r2SCAN+rVV10 with HSE06 band edges gives HfIr3(100) on a cubic ZnS(100) substrate, lattice match 2 (remark: this method failed a lab check: a barrier's change between two metals on one substrate) a barrier height Φ_Bn of 1.81 eV and a barrier height Φ_Bp of 1.59 eV.
r2SCAN+rVV10 with HSE06 band edges predicts that the CuZn(110)–Y2SiO5(−111) interface has a barrier height Φ_Bn of 2.84 eV.
r2SCAN+rVV10 with HSE06 band edges predicts that Ir(111) on HfGeO4(001) (scheelite structure) has a barrier height Φ_Bn of 2.63 eV.
r2SCAN+rVV10 with HSE06 band edges predicts that TaN(10-10) (P-6m2) on a Na3AgO2(110) substrate (remark: this method failed a lab check: a barrier's change between two metals on one substrate) has a barrier height Φ_Bn of 0.21 eV and a barrier height Φ_Bp of 2.08 eV.
r2SCAN+rVV10 with HSE06 band edges gives Nb3Te(110) on a La2Hf2O7(110) substrate (remark: this method failed a lab check: a barrier's change between two metals on one substrate) a barrier height Φ_Bn of 1.42 eV and a barrier height Φ_Bp of 4.48 eV.
r2SCAN with hybrid band edges gives Zn0.6Ti0.4O1.02N0.25 on a 4H-SiC substrate (remark: a learned potential made the glass; this method failed a lab check: barrier for electrons) a conduction band discontinuity (Zn0.6Ti0.4O1.02N0.25 relative to 4H-SiC) of -0.506 eV.
r2SCAN+rVV10 with HSE06 band edges predicts that HfMo2(100) on a tetragonal HfO2(100) substrate (remark: this method failed a lab check: a barrier's change between two metals on one substrate) has a barrier height Φ_Bn of 2.08 eV and a barrier height Φ_Bp of 4.23 eV.
r2SCAN+rVV10 with HSE06 band edges predicts that RuAl(100) on a NaBr(100) substrate (remark: this method failed a lab check: a barrier's change between two metals on one substrate) has a barrier height Φ_Bn of 1.35 eV and a barrier height Φ_Bp of 3.99 eV.
r2SCAN with hybrid band edges predicts that Y0.9Ta0.1O1.6 on a 1L MoSe2 substrate (remark: a learned potential made the glass; this method failed its lab check) has a conduction band discontinuity (Y0.9Ta0.1O1.6 relative to MoSe2) of 2.909 eV and a valence band discontinuity (barrier for holes) of 1.024 eV.
r2SCAN with HSE06 band edges predicts that Si(001) contacted by Pd2Ga (remark: this method failed its lab check) has a barrier height Φ_Bn of 0.65 eV and a barrier height Φ_Bp of 0.47 eV.
r2SCAN+rVV10 with HSE06 band edges gives NbIr(101) on a SnSe(100) (Pnma) substrate (remark: this method failed a lab check: a barrier's change between two metals on one substrate) a barrier height Φ_Bn of 0.14 eV and a barrier height Φ_Bp of 0.84 eV.
r2SCAN with HSE06 band edges predicts that AlSb(001) contacted by Tl (remark: this method failed a lab check: a barrier's change between two contacts on one III–V crystal; this method failed a lab check: a barrier's change between two nitrides or other such compounds on Si or Ge) has a barrier height Φ_Bn of 1.16 eV and a barrier height Φ_Bp of 0.411 eV.
r2SCAN+rVV10 with HSE06 band edges gives HfN(100) on an InNbO4(010) substrate (remark: this method failed a lab check: a barrier's change between two metals on one substrate) a barrier height Φ_Bn of 0.610 eV and a barrier height Φ_Bp of 4.26 eV.
r2SCAN+rVV10 with HSE06 band edges gives Hf3AlN(010) on a Li2Te(110) substrate (remark: this method failed a lab check: a barrier's change between two metals on one substrate) a barrier height Φ_Bn of 1.09 eV and a barrier height Φ_Bp of 1.83 eV.
r2SCAN with HSE06 band edges gives Si(111) contacted by Co2Si, with interfacial Y (remark: this method failed its lab check) a barrier height Φ_Bn of 0.09 eV and a barrier height Φ_Bp of 1.03 eV.
r2SCAN+rVV10 with HSE06 band edges predicts that CoGe2(110) on a Li3N(10-10) substrate (remark: this method failed a lab check: a barrier's change between two metals on one substrate) has a barrier height Φ_Bn of 0.735 eV and a barrier height Φ_Bp of 1.27 eV.